Simulation summary

| formula | system | functional | result |
|---|---|---|---|
| 3R-LaCuO<sub>2</sub> | diffusion of interstitial Cu, ion charge: 1, path: the easiest | r2SCAN on a learned potential's paths | migration barrier 0.52 eV |
| cubic Mg<sub>3</sub>P<sub>2</sub> | point defect O<sub>P</sub>, Wyckoff position 24d at (0.27, 0, 0.25) | HSE06 hybrid DFT | transition level above valence band (+1/0) 1.97 eV; transition level below conduction band (+1/0) 0.27 eV; transition level above valence band (0/-1) 2.13 eV; transition level below conduction band (0/-1) 0.11 eV |